With SevenNet-0 (machine-learned potential), we obtain for orthorhombic Y4SiPTeSe [Imma, No. 74] (C2/m-ordered, unlike-pair fraction 100%) a heat of formation of -1.39 eV atom⁻¹.
With PET-MAD-S 1.6 (machine-learned potential), we obtain for Ba6STeSe4 [C2/m] a heat of formation of -2.37 eV atom⁻¹.
Calculations on Cs4Ca2TeS3 [Cm] with DFT (r2SCAN) yield a heat of formation of -1.64 eV atom⁻¹.
Calculations on orthorhombic Sr-Ca-Mg-Pb compound Sr2CaMgPb2 [Pmc2_1, No. 26] (1/1 SL) with DFT (PBEsol) yield a heat of formation of -0.56 eV atom⁻¹.
With DFT (r2SCAN), we obtain for monoclinic Ba2CaUO6 (barium calcium uranium oxide) [P2_1/c, No. 14] a heat of formation of -3.39 eV atom⁻¹. Experiment gives Ba2CaUO6 (perovskite type) a formation enthalpy of -3295.8 kJ/mol (298.15 K, solution calorimetry).
Calculations on rhombohedral ordered Mg0.5Hg0.5S [R-3m, No. 166] with r²SCAN+D3(BJ) yield a heat of formation of -0.95 eV atom⁻¹.
Calculations on monoclinic BaLuFe4O7 (barium lutetium iron oxide) [P2_1, No. 4] with r²SCAN+U yield a heat of formation of -2.23 eV atom⁻¹.
Calculations on monoclinic CsCaMnCl6 (cesium calcium manganese chloride) [C2, No. 5] with r²SCAN+U+rVV10 yield a heat of formation of -1.97 eV atom⁻¹.
Calculations on monoclinic Ag2HgSnSeS3 [Cm, No. 8] with DFT (r2SCAN) yield a heat of formation of -0.30 eV atom⁻¹.
Calculations on SrAuSi3 [I4mm] with MS2 yield a heat of formation of -0.25 eV atom⁻¹.
With hybrid DFT (HSE06), we obtain for monoclinic AlB3NAs3 [Pm, No. 6] a heat of formation of 0.21 eV atom⁻¹.
With DFT (PBEsol), we obtain for orthorhombic Hf2TiGeO8 [Cmm2, No. 35] a heat of formation of -2.92 eV atom⁻¹.
With r²SCAN+rVV10, we obtain for rhombohedral ordered HoTe0.2S0.8 [R-3m, No. 166] a heat of formation of -2.14 eV atom⁻¹.
Calculations on monoclinic RbCoAlCl6 (rubidium cobalt aluminum chloride) [C2, No. 5] with r²SCAN+U+rVV10 yield a heat of formation of -1.65 eV atom⁻¹.
With DFT (r2SCAN), we obtain for Fe2Pt3 [Fdd2] a heat of formation of -0.24 eV atom⁻¹.
With DFT (r2SCAN), we obtain for tetragonal Nb-Pd compound NbPd2 [I4/mmm, No. 139] a heat of formation of -0.40 eV atom⁻¹.
With r²SCAN+D3(BJ), we obtain for orthorhombic SnGeO3 [Cmcm, No. 63] a heat of formation of -1.50 eV atom⁻¹.
With DFT (r2SCAN), we obtain for SrMg2Au3 [Cmcm] a heat of formation of -0.63 eV atom⁻¹.
Calculations on CdNiO2 [R-3m] with r²SCAN+U yield a heat of formation of -1.21 eV atom⁻¹.
Calculations on Ba2CuAu2 [C2/m] with DFT (r2SCAN) yield a heat of formation of -0.58 eV atom⁻¹.
Calculations on tetragonal InGa2AlAs4 (indium gallium aluminum arsenide) [I-4, No. 82] with DFT (PBEsol) yield a heat of formation of -0.31 eV atom⁻¹.
Calculations on MgCdSe2 [I-42d] with r²SCAN+rVV10 yield a heat of formation of -1.09 eV atom⁻¹.
With r²SCAN+rVV10, we obtain for triclinic C14H16N8O4Pt [P-1, No. 2] a heat of formation of -0.12 eV atom⁻¹.
With DFT (r2SCAN), we obtain for orthorhombic Sn2OClF [Cmme, No. 67] a heat of formation of -1.60 eV atom⁻¹.
With DFT (r2SCAN), we obtain for trigonal Zr-V-W compound ZrV8W3 [P3m1, No. 156] a heat of formation of -0.02 eV atom⁻¹.
With r²SCAN+D3(BJ), we obtain for rhombohedral CClN [R3m, No. 160] a heat of formation of 0.29 eV atom⁻¹.
Calculations on tetragonal Ca-Al compound CaAl [I4/mmm, No. 139] with DFT (r2SCAN) yield a heat of formation of -0.27 eV atom⁻¹.
Calculations on LaAu2O4 [I41/a] with DFT (r2SCAN) yield a heat of formation of -1.48 eV atom⁻¹.
With BEEF-vdW, with its ensemble's spread, we obtain for orthorhombic SrH2 a heat of formation of -0.57 eV atom⁻¹. As measured, it has a formation enthalpy of -182.4 kJ/mol (298 K).
With DFT (r2SCAN), we obtain for HfCo3Si2 [C2/m] a heat of formation of -0.57 eV atom⁻¹.
Calculations on Cu3SiTe [P2/c] with r²SCAN+rVV10 yield a heat of formation of -0.06 eV atom⁻¹.
With DFT (r2SCAN), we obtain for Fe2VGa [Fm-3m] a heat of formation of -0.16 eV atom⁻¹.